With PBE, we obtain for Co₂ZrSi₅ in Cmmm, no. 65 a net magnetic moment of 0.1 μB per atom.
With HSEsol, we obtain for Al₂TlTeBr₅ in P-1, no. 2 a net magnetic moment of 0.0 μB per atom.